Computed values

According to r2SCAN, a random alloy of Cu2Zn0.25Mn0.75SiS4 in Pmn2_1, #31 has a mixing energy of 0.4 meV per atom, an interaction parameter of mixing Ω_mix of 0.018 eV per shared site, a spin magnetisation per atom of 0.00 μB/atom, a ρ of 3.87 g/cm3 and an excess volume relative to Vegard's law of 0.0 %.
At the HISS+SOC level, Zn4CuGaAs in P4/mmm, #123 shows a calculated band-gap energy of 0.00 eV.
According to HSE06, Pt(PO4)(OH) in P-1, #2 has a calculated band-gap energy of 3.28 eV.
According to BEEF-vdW, ZrTeHBr in R3m (on the lattice of ZrTeHI) has a lowest ω_opt(Γ) (< 0 if imaginary) of 95.51 1/cm.
At the r²SCAN+SOC level, electrons in CsGaHP3O10 in C2, #5 shows a (PF/τ)_max (300 K) of 2.9 ×10¹⁰ W/(m K² s), a (PF/τ)_max (600 K) of 8.1 ×10¹⁰ W/(m K² s) and a (PF/τ)_max (900 K) of 15 ×10¹⁰ W/(m K² s).
According to r2SCAN, K4PbPu3O12 in Im-3m, #229 has a shear modulus of 45.6 GPa, a Young's modulus of 119 GPa, a Poisson's coefficient ν of 0.30, a ρ of 6.67 g/cm3, a bulk modulus under hydrostatic loading of 99.4 GPa and an elastic anisotropy index Aᵁ of 1.6.
According to r2SCAN, TiMoGe in Pnma, #62 has a mean atomic volume of 15.8 Å³ per atom.
At the r2SCAN level, TaFeGe in Pnma, #62 shows a Ta 5d partial density of states at the Fermi level per eV per Ta atom of 0.54, a Fe 3d partial density of states at the Fermi level per eV per Fe atom of 0.63, a Ge 4s partial density of states at the Fermi level per eV per Ge atom of 0.010 and a Ge 4p partial density of states at the Fermi level per eV per Ge atom of 0.086.